First-principles data

Crystal & Space group & System & Theory & Remark & Result & observed \\
\hline
YFe2Al & Pmma & - & r²SCAN & - & Y 4d electron count per atom (filled states) 2.2; centre of gravity of the occupied Y 4d states with respect to the Fermi energy -2.16 eV; Fe 3d electron count per atom (filled states) 6.8; centre of gravity of the occupied Fe 3d states with respect to the Fermi energy -2.36 eV; Al 3p electron count per atom (filled states) 2.4; centre of gravity of the occupied Al 3p states with respect to the Fermi energy -2.48 eV & - \\
Y6C2NTe3 & C2/m & - & r²SCAN & - & real part of the dielectric function at 633 nm 11; ε″(633 nm) 7.6 & - \\
Ca4MgAl2Si3O14 & P1 & holes & HSE06 + spin-orbit coupling & The holes are so heavy that they may hop rather than move in bands, which the calculation assumes & Seebeck coefficient S at T = 300 K and doping concentration 1e+18 cm⁻³ 716 μV/K; Seebeck coefficient S at T = 300 K and doping concentration 1e+19 cm⁻³ 517 μV/K; Seebeck coefficient S at T = 300 K and doping concentration 1e+20 cm⁻³ 318 μV/K; Seebeck coefficient S at T = 300 K and doping concentration 1e+21 cm⁻³ 106 μV/K & - \\
MnCo4Ga3 & Pmmm & - & PBEsol & - & unit-cell parameter a 2.881 Å; cell length b 4.001 Å; c 8.002 Å; volumetric mass density 8.998 g/cc; average nearest-neighbor distance 2.449 Å; shortest Mn–X distance (X in the first shell) 2.463 Å & - \\
La4RuAu3 & Pm & - & r²SCAN & - & Au 5d electron count per atom (filled states) 9.5; centre of gravity of the occupied Au 5d states with respect to the Fermi energy -5.02 eV & - \\
Ni3ZrO5 & Pmma & - & r2SCAN+U & - & maximum local magnetic moment 1.66 Bohr magnetons; saturation magnetization 0.00 T; energy of the lowest non-ferromagnetic order relative to the ferromagnetic state -108 meV per magnetic atom & - \\
rock-salt LaSe & Fm-3m & - & r2SCAN+rVV10 & - & reflectance at 450 nm 18 %; reflectance at 550 nm 23 %; reflectance at 633 nm 37 %; reflectance at 650 nm 44 % & - \\
SrSiAs2 & I-42d & - & r2SCAN and r2SCAN+rVV10 & - & ε∞ 9.52; ε_ionic 7.05; refractive index (RI) 3.09; optical anisotropy Δn 0.241; electronic zero-frequency reflectivity R(0) 0.261; electronic polarizability αe 17.7 Å³ per formula unit & - \\
scandium(III) selenide & P-31c & - & r²SCAN & - & energy above the convex hull 19 meV per atom; cohesion energy 5.08 eV per atom; volumetric mass density 4.40 g/cc & Sc2Se3 (Fddd): cohesive energy 4.91 eV per atom (heats of formation); Sc2Se3 (Sc2S3 type, orthorhombic, Fddd): density 4.55 g/cm³ (298 K) \\
Ba4AsP11 & P1 & - & PET-MAD-S 1.6 (machine-learned potential) & - & enthalpy of formation -0.8 eV per atom & - \\
LaCo4B & P6/mmm & Y_{La} (18-fold site), 1 of 6 replaced & HSE06 & doubtful: the cell isn't fully relaxed & ΔE_sub -2.7 eV & - \\
MgHgSn2P4 & I-4 & Al_{Sn}, 2b (0 0 0.5), allowed μi giving the lowest defect E_form & r2SCAN+rVV10 with HSE06 band edges & - & energy of defect formation with the Fermi level at the gap centre 0.56 eV & - \\
Ti2WIn & P4/mmm & - & r²SCAN & - & bulk modulus B 145 GPa & - \\
CuCo4InTe8 & F-43m & - & r²SCAN & - & bulk modulus B 72 GPa & - \\
CrIrTe & Cmcm & +1.2% shear strain between [010] and [001] & MS-PBEl & - & DOS within ~0.2 eV of EF 0.353 states/eV per atom & - \\
fergusonite LaNbO4 & C2/c & La vacancy & r2SCAN with HSE06 band edges & - & unpaired electron number in the q = +2 state 1; unpaired electron number in the q = +1 state 2; unpaired electron number in the q = -3 state 0.00 & - \\